Simulation summary

Formula & Space group & Theory & Result \\
\hline
SnPb3SSe3 & R3m & r²SCAN & volume of the unit cell (hexagonal axes) 677.3 Å³; number of formula units Z 3 \\
tetragonal Ag$_{3}$CuMg$_{4}$Ba$_{4}$ & I4mm, #107 & PET-MAD-S 1.6 (machine-learned potential) & volume of the conventional unit cell 738.6 Å³; number of formula units Z 2 \\